Calculated properties

PET-OMat-S (machine-learned potential) run on CoSn3 (space group P42/mnm, no. 136) finished: volume of the conventional unit cell (Z = 4) = 361.1 Å³
rev-vdW-DF2 run on tin(II) sulfide (space group F-43m, no. 216) finished: volume of the conventional unit cell = 272.0 Å³, number of atoms in the cell = 8
DFT (r2SCAN) run on Ba2Pd3O4Br2 (space group I4/mmm, no. 139) finished: unit cell volume (22 atoms) = 486.4 Å³, volume per atom = 22.11 Å³
r2SCAN+rVV10 run on HgTe6 (space group C2/c) finished: volume of the unit cell = 921.8 Å³, number of formula units Z = 4